Simulation summary

Formula & Space group & Method & Result \\
\hline
Ba2Ti4O9F2 & #12 & DFT-r2SCAN & mean on-site force constant Φii of Ba 114 N/m; mean on-site force constant Φii of Ti 352 N/m; mean on-site force constant Φii of O 201 N/m; mean on-site force constant Φii of F 85 N/m \\
Mn2Ir & #63 & DFT-r2SCAN & mean on-site force constant Φii of Mn 145 N/m; mean on-site force constant Φii of Ir 180 N/m \\
BaPdSi & P213 & DFT-r2SCAN & mean on-site force constant Φii of Ba 61 N/m; mean on-site force constant Φii of Pd 119 N/m; mean on-site force constant Φii of Si 122 N/m \\
molybdenum sulfide selenide (MoSeS) & #164 & r2SCAN+rVV10 & mean on-site force constant Φii of Mo 383 N/m; mean on-site force constant Φii of Se 197 N/m; mean on-site force constant Φii of S 199 N/m \\
Cs2LiY(BH4)6 & #202 & DFT-r2SCAN & mean on-site force constant Φii of Cs 16 N/m; mean on-site force constant Φii of Li 8 N/m; mean on-site force constant Φii of Y 181 N/m; mean on-site force constant Φii of B 497 N/m; mean on-site force constant Φii of H 142 N/m \\
Hf2ZrC3 & #164 & DFT-r2SCAN & mean on-site force constant Φii of Hf 286 N/m; mean on-site force constant Φii of Zr 286 N/m; mean on-site force constant Φii of C 219 N/m \\
LaAuGe & #186 & DFT-r2SCAN & mean on-site force constant Φii of La 82 N/m; mean on-site force constant Φii of Au 90 N/m; mean on-site force constant Φii of Ge 107 N/m \\
SiO2 & C222 & DFT-r2SCAN & mean on-site force constant Φii of Si 800 N/m; mean on-site force constant Φii of O 422 N/m \\
sodium diselenide (Na2Se2) & #194 & r2SCAN+rVV10 & mean on-site force constant Φii of Na 35 N/m; mean on-site force constant Φii of Se 81 N/m \\
Y2GeO4(CO3) & #2 & DFT-r2SCAN & mean on-site force constant Φii of Y 218 N/m; mean on-site force constant Φii of Ge 613 N/m; mean on-site force constant Φii of C 877 N/m; mean on-site force constant Φii of O 310 N/m \\
CaAsP & #6 & DFT-r2SCAN & mean on-site force constant Φii of Ca 77 N/m; mean on-site force constant Φii of As 128 N/m; mean on-site force constant Φii of P 119 N/m \\
NaCl-type yttrium monoselenide & - & DFT-r2SCAN & mean on-site force constant Φii of Y 84 N/m; mean on-site force constant Φii of Se 124 N/m \\
BaF4 & #11 & DFT-r2SCAN & mean on-site force constant Φii of Ba 79 N/m; mean on-site force constant Φii of F 85 N/m \\
Ti4ON3 & #221 & DFT-r2SCAN & mean on-site force constant Φii of Ti 164 N/m; mean on-site force constant Φii of O 194 N/m; mean on-site force constant Φii of N 227 N/m \\
La2CuInS5 & Cmc21 & DFT-r2SCAN & mean on-site force constant Φii of La 111 N/m; mean on-site force constant Φii of Cu 71 N/m; mean on-site force constant Φii of In 101 N/m; mean on-site force constant Φii of S 103 N/m \\
KPb2Br5 & #140 & r2SCAN+rVV10 & mean on-site force constant Φii of K 17 N/m; mean on-site force constant Φii of Pb 54 N/m; mean on-site force constant Φii of Br 43 N/m \\